First-principles data

* Ni7Zn3 (C2/m): BEEF-vdW total magnetic moment per formula unit 1.77 μB
* orthorhombic NaTi4Co3O12 (Immm): DFT-r2SCAN (remark: another spin order may be lower) net magnetic moment per f.u. 2.08 μ_B
* La2Mg3N4 (P63/mmc): DFT-r2SCAN total spin moment per formula unit 0.00 μB
* trigonal Mn2Zn2Nb2O9 (P-3c1): DFT-r2SCAN total magnetic moment 0.00 μB per formula unit
* hexagonal TbSnAs (P-6m2): DFT-PBEsol (remark: another spin order may be lower) magnetic moment per formula unit 5.74 μB
* tetragonal Ba2Gd2O5 (P4mm): DFT-r2SCAN total magnetic moment 0.00 μB/formula unit
* orthorhombic TiV2NbO8 (Pmmm): DFT-PBEsol (remark: another spin order may be lower) magnetic moment 2.79 μB/formula unit
* tetragonal Ba2PdO2Cl2 (I4/mmm): DFT-PBE total magnetic moment 0.00 μB/formula unit
* monoclinic BaTi5O11 (P2_1/c): DFT-r2SCAN total spin moment 0.00 μB/formula unit
* MgZnO2 (Pnma): r²SCAN+rVV10 net magnetic moment 0.00 μB/formula unit
* trigonal BaTiRuO6 (P-31c): DFT-r2SCAN (remark: another spin order may be lower) total spin moment 2.00 μB per formula unit
* orthorhombic EuMnO3 (Pnma): revPBE+D3 net moment per formula unit 3.0 μB